We ran r2SCAN on VNiPt4 (Cmmm) and found that its Drude plasma frequency is 4.31 eV, its rms band velocity at the Fermi level is 3.31 ×10⁵ m/s, its ρλ is 10.3 ×10⁻¹⁶ Ω m², its minimum plasma frequency is 3.14 eV, its plasma frequency along the direction where it is highest is 4.97 eV and its resistivity × MFP along the best axis is 8.02 ×10⁻¹⁶ Ω m². We ran r2SCAN+rVV10 on RbPtP (P-6m2) and found that its Drude plasma frequency is 5.87 eV, its rms band velocity at the Fermi level is 6.88 ×10⁵ m/s, its ρλ is 11.3 ×10⁻¹⁶ Ω m², its minimum plasma frequency is 0.57 eV, its plasma frequency along the direction where it is highest is 7.17 eV and its resistivity × MFP along the best axis is 7.63 ×10⁻¹⁶ Ω m². We ran r2SCAN on ZrRhCu (Cmcm) and found that its Drude plasma frequency is 3.89 eV, its rms band velocity at the Fermi level is 3.78 ×10⁵ m/s, its ρλ is 13.7 ×10⁻¹⁶ Ω m², its minimum plasma frequency is 3.62 eV, its plasma frequency along the direction where it is highest is 4.05 eV and its resistivity × MFP along the best axis is 12.4 ×10⁻¹⁶ Ω m². When La4PdC (C2/c) is calculated with r2SCAN, the Drude plasma frequency is 1.81 eV, the rms band velocity at the Fermi level is 2.05 ×10⁵ m/s, the ρλ is 33.2 ×10⁻¹⁶ Ω m², the minimum plasma frequency is 1.66 eV, the plasma frequency along the direction where it is highest is 1.99 eV and the resistivity × MFP along the best axis is 28.7 ×10⁻¹⁶ Ω m². When Ti6FeSi2 (P-62m) is calculated with r2SCAN, the Drude plasma frequency is 2.50 eV, the rms band velocity at the Fermi level is 2.18 ×10⁵ m/s, the ρλ is 19.2 ×10⁻¹⁶ Ω m², the minimum plasma frequency is 1.95 eV, the plasma frequency along the direction where it is highest is 3.33 eV and the resistivity × MFP along the best axis is 13.0 ×10⁻¹⁶ Ω m². We ran r2SCAN on Y4CoSe2S (P2/m) and found that its Drude plasma frequency is 1.90 eV, its rms band velocity at the Fermi level is 3.94 ×10⁵ m/s, its ρλ is 55.7 ×10⁻¹⁶ Ω m², its minimum plasma frequency is 0.39 eV, its plasma frequency along the direction where it is highest is 2.81 eV and its resistivity × MFP along the best axis is 25.5 ×10⁻¹⁶ Ω m². When Sr2LaIr (Amm2) is calculated with r2SCAN+rVV10, the Drude plasma frequency is 2.36 eV, the rms band velocity at the Fermi level is 3.96 ×10⁵ m/s, the ρλ is 37.4 ×10⁻¹⁶ Ω m², the minimum plasma frequency is 1.72 eV, the plasma frequency along the direction where it is highest is 2.74 eV and the resistivity × MFP along the best axis is 28.5 ×10⁻¹⁶ Ω m². We ran r2SCAN on GdPt (Pnma) and found that its Drude plasma frequency is 3.62 eV, its rms band velocity at the Fermi level is 4.64 ×10⁵ m/s, its ρλ is 18.5 ×10⁻¹⁶ Ω m², its minimum plasma frequency is 3.22 eV, its plasma frequency along the direction where it is highest is 3.84 eV and its resistivity × MFP along the best axis is 16.1 ×10⁻¹⁶ Ω m². When Ag4ZnGa (Pnma) is calculated with r2SCAN, the Drude plasma frequency is 6.13 eV, the rms band velocity at the Fermi level is 10.3 ×10⁵ m/s, the ρλ is 14.3 ×10⁻¹⁶ Ω m², the minimum plasma frequency is 5.63 eV, the plasma frequency along the direction where it is highest is 6.39 eV and the resistivity × MFP along the best axis is 13.5 ×10⁻¹⁶ Ω m². When Mg5Pd4Au (P4/mmm) is calculated with r2SCAN, the Drude plasma frequency is 6.50 eV, the rms band velocity at the Fermi level is 8.49 ×10⁵ m/s, the ρλ is 10.7 ×10⁻¹⁶ Ω m², the minimum plasma frequency is 6.48 eV, the plasma frequency along the direction where it is highest is 6.52 eV and the resistivity × MFP along the best axis is 9.94 ×10⁻¹⁶ Ω m². When Heusler Co2ZrAl is calculated with r2SCAN, the Drude plasma frequency is 3.96 eV, the rms band velocity at the Fermi level is 5.92 ×10⁵ m/s and the ρλ is 18.9 ×10⁻¹⁶ Ω m². We ran r2SCAN on CePa9O20 (P-1) and found that its Drude plasma frequency is 0.27 eV, its rms band velocity at the Fermi level is 0.61 ×10⁵ m/s, its ρλ is 456 ×10⁻¹⁶ Ω m², its minimum plasma frequency is 0.14 eV, its plasma frequency along the direction where it is highest is 0.38 eV and its resistivity × MFP along the best axis is 251 ×10⁻¹⁶ Ω m². We ran r2SCAN on YTa2Fe9 (R-3m) and found that its Drude plasma frequency is 2.78 eV, its rms band velocity at the Fermi level is 2.92 ×10⁵ m/s, its ρλ is 20.2 ×10⁻¹⁶ Ω m², its minimum plasma frequency is 2.20 eV, its plasma frequency along the direction where it is highest is 3.03 eV and its resistivity × MFP along the best axis is 17.4 ×10⁻¹⁶ Ω m². We ran r2SCAN on Sc6SiTe5 (C2/m) and found that its Drude plasma frequency is 2.62 eV, its rms band velocity at the Fermi level is 3.21 ×10⁵ m/s, its ρλ is 24.8 ×10⁻¹⁶ Ω m², its minimum plasma frequency is 2.42 eV, its plasma frequency along the direction where it is highest is 2.83 eV and its resistivity × MFP along the best axis is 21.3 ×10⁻¹⁶ Ω m². When CoPd2Pt (P4mm) is calculated with r2SCAN, the Drude plasma frequency is 6.67 eV, the rms band velocity at the Fermi level is 5.27 ×10⁵ m/s, the ρλ is 6.73 ×10⁻¹⁶ Ω m², the minimum plasma frequency is 5.32 eV, the plasma frequency along the direction where it is highest is 7.25 eV and the resistivity × MFP along the best axis is 5.57 ×10⁻¹⁶ Ω m². When Ca7Ag3N2 (Cmmm) is calculated with r2SCAN, the Drude plasma frequency is 3.14 eV, the rms band velocity at the Fermi level is 3.88 ×10⁵ m/s, the ρλ is 22.4 ×10⁻¹⁶ Ω m², the minimum plasma frequency is 2.09 eV, the plasma frequency along the direction where it is highest is 3.90 eV and the resistivity × MFP along the best axis is 16.3 ×10⁻¹⁶ Ω m². We ran r2SCAN on Ti4GaN2 (Cmcm) and found that its Drude plasma frequency is 3.05 eV, its rms band velocity at the Fermi level is 3.14 ×10⁵ m/s, its ρλ is 17.9 ×10⁻¹⁶ Ω m², its minimum plasma frequency is 1.95 eV, its plasma frequency along the direction where it is highest is 4.28 eV and its resistivity × MFP along the best axis is 9.53 ×10⁻¹⁶ Ω m². We ran r2SCAN on ZrNiPdSn (F-43m) and found that its Drude plasma frequency is 4.02 eV, its rms band velocity at the Fermi level is 4.82 ×10⁵ m/s and its ρλ is 14.9 ×10⁻¹⁶ Ω m². We ran r2SCAN on TaAl12 (Im-3) and found that its Drude plasma frequency is 3.57 eV, its rms band velocity at the Fermi level is 3.82 ×10⁵ m/s and its ρλ is 16.8 ×10⁻¹⁶ Ω m². When Mg7Al13 (P-3m1) is calculated with r2SCAN, the Drude plasma frequency is 5.37 eV, the rms band velocity at the Fermi level is 7.69 ×10⁵ m/s, the ρλ is 14.1 ×10⁻¹⁶ Ω m², the minimum plasma frequency is 4.70 eV, the plasma frequency along the direction where it is highest is 5.68 eV and the resistivity × MFP along the best axis is 12.8 ×10⁻¹⁶ Ω m². We ran r2SCAN on MgAu4Zn2Ga (R-3m) and found that its Drude plasma frequency is 8.15 eV, its rms band velocity at the Fermi level is 13.1 ×10⁵ m/s, its ρλ is 10.1 ×10⁻¹⁶ Ω m², its minimum plasma frequency is 7.87 eV, its plasma frequency along the direction where it is highest is 8.29 eV and its resistivity × MFP along the best axis is 9.63 ×10⁻¹⁶ Ω m². We ran r2SCAN on Ti3Cr3Si5 (C2/m) and found that its Drude plasma frequency is 1.73 eV, its rms band velocity at the Fermi level is 1.68 ×10⁵ m/s, its ρλ is 29.5 ×10⁻¹⁶ Ω m², its minimum plasma frequency is 1.15 eV, its plasma frequency along the direction where it is highest is 2.48 eV and its resistivity × MFP along the best axis is 15.7 ×10⁻¹⁶ Ω m². When MnNi6Ga5 (Cmmm) is calculated with r2SCAN, the Drude plasma frequency is 4.71 eV, the rms band velocity at the Fermi level is 4.82 ×10⁵ m/s, the ρλ is 11.1 ×10⁻¹⁶ Ω m², the minimum plasma frequency is 3.92 eV, the plasma frequency along the direction where it is highest is 5.50 eV and the resistivity × MFP along the best axis is 8.47 ×10⁻¹⁶ Ω m². We ran r2SCAN on Mg2Ni (I4/mmm) and found that its Drude plasma frequency is 6.03 eV, its rms band velocity at the Fermi level is 7.72 ×10⁵ m/s, its ρλ is 12.3 ×10⁻¹⁶ Ω m², its minimum plasma frequency is 5.89 eV, its plasma frequency along the direction where it is highest is 6.30 eV and its resistivity × MFP along the best axis is 11.9 ×10⁻¹⁶ Ω m².